According to r2SCAN+rVV10, O9Se4Zn2 (space group C2) has a magnetic moment of 0.00 μB/formula unit.
According to r²SCAN, B2CsRu2 (space group I4/mmm) (remark: the magnetic order is undecided) has a magnetic moment of 0.56 μB/formula unit.
According to HSEsol, Al3Li2NiY3 (space group P-62m) (remark: another spin order may be lower) has a magnetic moment of 1.52 μB/formula unit.
According to PBEsol, PtMn (space group P4/mmm) (remark: other calculations of this phase find no net moment) has a magnetic moment of 4.43 μB/formula unit.
At the r²SCAN level, H6MgNaNi (space group F-43m) shows a magnetic moment of 0.00 μB/formula unit.
At the r²SCAN level, MgMo3O12Zr (space group Pna21) shows a magnetic moment of 0.00 μB/formula unit.
According to HSE06, AsIn3Te3 (space group Amm2) has a magnetic moment of 0.00 μB/formula unit.
According to r²SCAN, CuFeO5V (space group C2/c) has a magnetic moment of 0.00 μB/formula unit.